r2SCAN gives orthorhombic Cd3STe2 in Imm2 a conventional cell volume of 380.0 Å³ and a number of atoms in the cell of 12.
PBEsol gives monoclinic W2Au in C2/m a volume of the unit cell of 193.6 Å³, a number of atoms in the cell of 12 and a volume per atom of 16.13 Å³.
HSE06 predicts that tetragonal PbGe9 in I-4m2 has a cell volume (Z = 2) of 490.9 Å³.
AM05 predicts that orthorhombic K2SO4 in Pnma has a conventional cell volume of 448.8 Å³ and a number of atoms in the cell of 28.
WC gives tetragonal YCu5Te in P4/mmm a volume of the unit cell of 119.8 Å³ and a number of atoms in the cell of 7.
PBEsol gives tetragonal LuBi2O4Cl in P4/mmm a volume of the conventional unit cell (8 atoms) of 128.4 Å³ and a volume per atom of 16.05 Å³.
HSE06 predicts that monoclinic Mg2Hg4TeSSe4 in C2/m has a unit cell volume of 555.1 Å³, a number of formula units Z of 2 and a volume per atom of 23.13 Å³.
MACE-MPA-0 (machine-learned potential) gives tetragonal Ge2SnSe2Te in I4/mmm a unit-cell volume of 313.6 Å³ and a number of formula units Z of 2.
r2SCAN predicts that orthorhombic Gd2B3C2 in Cmmm has a conventional cell volume (14 atoms) of 174.4 Å³.
r2SCAN+rVV10 gives NaBa2O in Cmme a unit cell volume of 710.1 Å³ and a number of atoms in the cell of 16.
PET-OMat-S (machine-learned potential) predicts that MnFeCoNi9 in P4mm has a unit-cell volume of 132.5 Å³ and a number of formula units Z of 1.
PBEsol gives rhombohedral ZnGeN2 in R-3m a cell volume (hexagonal axes) of 113.8 Å³ and a number of atoms in the cell of 12.